First-principles data

Calculations on AsSeI (P2$_{1}$/c) with r2SCAN+rVV10 with independent particles and r2SCAN+rVV10's gap, where absorption reaches 1 per μm (remark: by direct transitions alone, 0.11 eV above the indirect gap) yield a photon energy at which the absorption coefficient reaches 1 μm⁻¹ of 1.69 eV.

Calculations on MoTiHg$_{3}$O$_{2}$F$_{8}$ (P2$_{1}$) with r2SCAN with independent particles and HSE06's gap, where absorption reaches 1 per μm (remark: by direct transitions alone, 0.05 eV above the indirect gap) yield a photon energy at which the absorption coefficient reaches 1 μm⁻¹ of 3.31 eV.

With r2SCAN with independent particles and r2SCAN's gap, where absorption reaches 1 per μm, we obtain for SrNbO2N (Ima2) a photon energy at which the absorption coefficient reaches 1 μm⁻¹ of 2.34 eV.

Calculations on K$_{2}$CdSe$_{2}$O$_{6}$ (R$\bar{3}$m) with r2SCAN with independent particles and HSE06's gap, where absorption reaches 1 per μm (remark: by direct transitions alone, 0.21 eV above the indirect gap) yield a photon energy at which the absorption coefficient reaches 1 μm⁻¹ of 5.68 eV.